First-principles data

Calculations on monoclinic Zn4CaBaO6 (C2/m, #12) with MACE-MPA-0 (machine-learned potential) (remark: doubtful: the cell and its end members may not have kept one structure) yield an energy of mixing ΔE_mix (reference states: BaZn2O3 and CaZn2O3, both in space group Immm) of 29.75 meV atom⁻¹.